First-principles data

Q: What does PET-OMAD-S (machine-learned potential) give for a neutral Ga-site vacancy (V_Ga) in monoclinic AgGa₂Al₅ (C2/m) (32-atom cell, μi = μi(pure element))?
A: The energy of formation is 0.46 eV.

Q: What does HSE06 give for a neutral S-site vacancy (V_S) (next to 1 S) in triclinic BaPtS₆ (P1̄) (24-atom cell, μi = μi(pure element)) (remark: doubtful: it includes the strain energy of another functional's geometry)?
A: The energy of formation is 0.28 eV.

Task: estimate the r2SCAN result for a neutral Nb vacancy in K2NbSnO6 (Fm-3m) (40-atom cell, from the pure elements).
Answer: energy of formation 21.07 eV

Q: What does r2SCAN give for neutral antisite P on the As sublattice (P_As) (site 2 of 3) in rhombohedral ordered Ga₀.₂Al₀.₈P₀.₄As₀.₆ (R3m) (70-atom cell, μi = μi(pure element))?
A: The energy of formation is -0.24 eV.